Simulation summary

According to r²SCAN, Pd5Cu2Si (space group Pbam) has a V_zz(Cu) of 0.99 ×10²¹ V/m², a quadrupole asymmetry parameter for copper of 0.08, a Cu quadrupolar coupling magnitude of 5.26 MHz, a highest NQR transition frequency for Cu of 2.63 MHz, a V_zz(Si) of 2.23 ×10²¹ V/m² and a quadrupole asymmetry parameter for silicon of 0.79.

At the r²SCAN level, ReGd2O5 (space group P4/n, no. 85) shows a V_zz(Gd) of 19.2 ×10²¹ V/m², a quadrupole asymmetry parameter for gadolinium of 0.63, a Gd quadrupolar coupling magnitude of 589 MHz and a highest NQR transition frequency for Gd of 314 MHz.

According to r²SCAN, EuMgF4 (space group Cmcm) has a V_zz(Eu) of 17.3 ×10²¹ V/m², a quadrupole asymmetry parameter for europium of 0.52, a Eu quadrupolar coupling magnitude of 377 MHz, a highest NQR transition frequency for Eu of 108 MHz, a V_zz(Mg) of 1.09 ×10²¹ V/m² and a quadrupole asymmetry parameter for magnesium of 0.02.

According to r²SCAN, AlNbAu2 (space group P4/mmm, no. 123) has a V_zz(Nb) of 6.00 ×10²¹ V/m², a quadrupole asymmetry parameter for niobium of 0.00, a Nb quadrupolar coupling magnitude of 46.4 MHz, a highest NQR transition frequency for Nb of 7.73 MHz, a V_zz(Al) of -0.31 ×10²¹ V/m² and a quadrupole asymmetry parameter for aluminum of 0.00.

At the r²SCAN level, Sc2NiCuC (space group P4/mmm) shows a V_zz(Sc) of -8.53 ×10²¹ V/m², a quadrupole asymmetry parameter for scandium of 0.14, a Sc quadrupolar coupling magnitude of 45.4 MHz, a highest NQR transition frequency for Sc of 9.70 MHz, a V_zz(Ni) of -6.13 ×10²¹ V/m² and a quadrupole asymmetry parameter for nickel of 0.00.

At the r²SCAN level, Ga3PtRh2Sc3 (space group P-62m, no. 189) shows a V_zz(Sc) of 1.04 ×10²¹ V/m², a quadrupole asymmetry parameter for scandium of 0.56, a Sc quadrupolar coupling magnitude of 5.55 MHz, a highest NQR transition frequency for Sc of 1.15 MHz, a V_zz(Rh) of 12.4 ×10²¹ V/m² and a quadrupole asymmetry parameter for rhodium of 0.00.

According to r²SCAN, Ga6HfMg (space group P4/mmm, no. 123) has a V_zz(Mg) of -0.56 ×10²¹ V/m², a quadrupole asymmetry parameter for magnesium of 0.00, a Mg quadrupolar coupling magnitude of 2.69 MHz, a highest NQR transition frequency for Mg of 0.808 MHz, a V_zz(Hf) of 1.57 ×10²¹ V/m² and a quadrupole asymmetry parameter for hafnium of 0.00.

At the r²SCAN+rVV10 level, C16H12BF4FeNO2 (space group P-1, no. 2) shows a V_zz(B) of 0.102 ×10²¹ V/m², a quadrupole asymmetry parameter for boron of 0.83, a B quadrupolar coupling magnitude of 0.100 MHz and a highest NQR transition frequency for B of 0.055 MHz.

According to r²SCAN, Ga4NiSr (space group Cmcm, no. 63) has a V_zz(Sr) of 3.39 ×10²¹ V/m², a quadrupole asymmetry parameter for strontium of 0.53, a Sr quadrupolar coupling magnitude of 25.0 MHz, a highest NQR transition frequency for Sr of 4.07 MHz, a V_zz(Ni) of -1.33 ×10²¹ V/m² and a quadrupole asymmetry parameter for nickel of 0.36.

According to r²SCAN, Cu2MgCa5 (space group Immm, no. 71) has a V_zz(Mg) of -0.26 ×10²¹ V/m², a quadrupole asymmetry parameter for magnesium of 0.76, a Mg quadrupolar coupling magnitude of 1.26 MHz, a highest NQR transition frequency for Mg of 0.348 MHz, a V_zz(Cu) of -1.06 ×10²¹ V/m² and a quadrupole asymmetry parameter for copper of 0.52.

According to r²SCAN+rVV10, In2Sr2BaSb4 (space group C2/m, no. 12) has a V_zz(Ba) of 4.51 ×10²¹ V/m², a quadrupole asymmetry parameter for barium of 0.39, a Ba quadrupolar coupling magnitude of 25.8 MHz, a highest NQR transition frequency for Ba of 13.2 MHz, a V_zz(Sr) of 2.33 ×10²¹ V/m² and a quadrupole asymmetry parameter for strontium of 0.06.

At the r²SCAN level, Ti2SbP (space group P63/mmc, no. 194) shows a V_zz(Ti) of -0.86 ×10²¹ V/m², a quadrupole asymmetry parameter for titanium of 0.00, a Ti quadrupolar coupling magnitude of 5.13 MHz, a highest NQR transition frequency for Ti of 1.10 MHz, a V_zz(Sb) of -9.18 ×10²¹ V/m² and a quadrupole asymmetry parameter for antimony of 0.00.

According to r²SCAN, HfMgSc3 (space group P21/m, no. 11) has a V_zz(Mg) of -0.45 ×10²¹ V/m², a quadrupole asymmetry parameter for magnesium of 0.60, a Mg quadrupolar coupling magnitude of 2.17 MHz, a highest NQR transition frequency for Mg of 0.613 MHz, a V_zz(Hf) of 4.28 ×10²¹ V/m² and a quadrupole asymmetry parameter for hafnium of 0.62.

According to r²SCAN, ScMg2CSb (space group P4/mmm) has a V_zz(Sc) of -12.6 ×10²¹ V/m², a quadrupole asymmetry parameter for scandium of 0.00, a Sc quadrupolar coupling magnitude of 67.0 MHz, a highest NQR transition frequency for Sc of 14.4 MHz, a V_zz(Mg) of -4.86 ×10²¹ V/m² and a quadrupole asymmetry parameter for magnesium of 0.15.

According to r²SCAN, PuLi2Rb2O6 (space group R-3m, no. 166) has a V_zz(Rb) of 1.79 ×10²¹ V/m², a quadrupole asymmetry parameter for rubidium of 0.00, a Rb quadrupolar coupling magnitude of 5.77 MHz, a highest NQR transition frequency for Rb of 2.88 MHz, a V_zz(Li) of 0.42 ×10²¹ V/m² and a quadrupole asymmetry parameter for lithium of 0.00.

At the r²SCAN+rVV10 level, Fr4BrCl3 (space group Cmmm, no. 65) shows a V_zz(Br) of 0.23 ×10²¹ V/m², a quadrupole asymmetry parameter for bromine of 0.73, a Br quadrupolar coupling magnitude of 1.75 MHz and a highest NQR transition frequency for Br of 0.953 MHz.

According to r²SCAN+U, FeGeF6 (space group P-1, no. 2) has a V_zz(Fe) of 20.5 ×10²¹ V/m², a quadrupole asymmetry parameter for iron of 0.07, a V_zz(Ge) of 1.63 ×10²¹ V/m², a quadrupole asymmetry parameter for germanium of 0.68, a Ge quadrupolar coupling magnitude of 7.73 MHz and a highest NQR transition frequency for Ge of 1.24 MHz.

According to r²SCAN, InIrLa (space group C2/m, no. 12) has a V_zz(La) of 5.45 ×10²¹ V/m², a La quadrupolar coupling magnitude of 27.2 MHz, a highest NQR transition frequency for La of 5.72 MHz, a V_zz(In) of 12.3 ×10²¹ V/m² and a quadrupole asymmetry parameter for indium of 0.90.

At the r²SCAN level, Al3Ba10Ge7 (space group P63/mcm, no. 193) shows a V_zz(Al) of -3.10 ×10²¹ V/m², a quadrupole asymmetry parameter for aluminum of 0.70, an Al quadrupolar coupling magnitude of 11.0 MHz and a highest NQR transition frequency for Al of 3.06 MHz.

According to r²SCAN+rVV10, Hg2CuLiBr6 (space group P1, no. 1) has a V_zz(Li) of -0.021 ×10²¹ V/m², a quadrupole asymmetry parameter for lithium of 0.30, a Li quadrupolar coupling magnitude of 0.020 MHz, a highest NQR transition frequency for Li of 0.010 MHz, a V_zz(Cu) of 8.27 ×10²¹ V/m² and a quadrupole asymmetry parameter for copper of 0.05.

At the r²SCAN level, Pd3NiTi8 (space group P4/mmm, no. 123) shows a V_zz(Ni) of -2.48 ×10²¹ V/m², a quadrupole asymmetry parameter for nickel of 0.00, a Ni quadrupolar coupling magnitude of 9.70 MHz and a highest NQR transition frequency for Ni of 4.85 MHz.

At the r²SCAN+rVV10 level, C10H22O2 (space group P21/c, no. 14) shows a V_zz(O) of -16.7 ×10²¹ V/m², a quadrupole asymmetry parameter for oxygen of 0.84, an O quadrupolar coupling magnitude of 10.3 MHz and a highest NQR transition frequency for O of 2.81 MHz.

According to r²SCAN+rVV10, HgBi2F12 (space group P-1, no. 2) has a V_zz(Bi) of 11.3 ×10²¹ V/m², a quadrupole asymmetry parameter for bismuth of 0.21, a Bi quadrupolar coupling magnitude of 115 MHz and a highest NQR transition frequency for Bi of 19.2 MHz.

At the r²SCAN level, AlZn8Sc3 (space group R3m, no. 160) shows a V_zz(Al) of -0.54 ×10²¹ V/m², a quadrupole asymmetry parameter for aluminum of 0.00, an Al quadrupolar coupling magnitude of 1.90 MHz and a highest NQR transition frequency for Al of 0.571 MHz.

At the r²SCAN level, HfTi2C3 (space group Immm) shows a V_zz(Hf) of -4.62 ×10²¹ V/m², a quadrupole asymmetry parameter for hafnium of 0.48, a Hf quadrupolar coupling magnitude of 377 MHz, a highest NQR transition frequency for Hf of 78.8 MHz, a V_zz(Ti) of 0.82 ×10²¹ V/m² and a quadrupole asymmetry parameter for titanium of 0.30.

According to r²SCAN, VBiBa2O6 (space group Cmc21, no. 36) has a V_zz(Ba) of -10.4 ×10²¹ V/m², a quadrupole asymmetry parameter for barium of 0.49, a Ba quadrupolar coupling magnitude of 59.2 MHz, a highest NQR transition frequency for Ba of 30.8 MHz, a V_zz(Bi) of -31.0 ×10²¹ V/m² and a quadrupole asymmetry parameter for bismuth of 0.51.

According to r²SCAN, Ir4FeLa2P3 (space group P-4m2, no. 115) has a V_zz(La) of -3.34 ×10²¹ V/m², a La quadrupolar coupling magnitude of 16.6 MHz, a highest NQR transition frequency for La of 3.54 MHz, a V_zz(Fe) of 2.66 ×10²¹ V/m² and a quadrupole asymmetry parameter for iron of 0.61.

According to r²SCAN, SrMg (space group Cmcm) has a V_zz(Sr) of -0.43 ×10²¹ V/m², a quadrupole asymmetry parameter for strontium of 0.46, a Sr quadrupolar coupling magnitude of 3.15 MHz, a highest NQR transition frequency for Sr of 0.516 MHz, a V_zz(Mg) of 1.10 ×10²¹ V/m² and a quadrupole asymmetry parameter for magnesium of 0.51.

According to r²SCAN+U, FeP3O9 (space group P-1, no. 2) has a V_zz(Fe) of -5.93 ×10²¹ V/m² and a quadrupole asymmetry parameter for iron of 0.39.

According to r²SCAN+U, CaInCr2O8 (space group I-4m2) has a V_zz(Ca) of 2.64 ×10²¹ V/m², a quadrupole asymmetry parameter for calcium of 0.00, a Ca quadrupolar coupling magnitude of 2.61 MHz, a highest NQR transition frequency for Ca of 0.559 MHz, a V_zz(In) of -4.46 ×10²¹ V/m² and a quadrupole asymmetry parameter for indium of 0.00.

At the r²SCAN level, In4Au2Sr (space group Cmmm, no. 65) shows a V_zz(Sr) of 4.07 ×10²¹ V/m², a quadrupole asymmetry parameter for strontium of 0.17, a Sr quadrupolar coupling magnitude of 30.0 MHz and a highest NQR transition frequency for Sr of 4.99 MHz.

According to r²SCAN, Y4BSeS2 (space group I-4m2) has a V_zz(B) of -0.50 ×10²¹ V/m², a quadrupole asymmetry parameter for boron of 0.00, a B quadrupolar coupling magnitude of 0.490 MHz, a highest NQR transition frequency for B of 0.245 MHz, a V_zz(Se) of -0.91 ×10²¹ V/m² and a quadrupole asymmetry parameter for selenium of 0.00.